Sc₃Ru₄Sn [Im3̄m], gap: HSE06, wavelength: 365, period: 100, width: 30, height: 100 by r2SCAN, with independent particles → Re(ñ) of the film at 365 nm 3.93, 365 nm k value of the film 2.45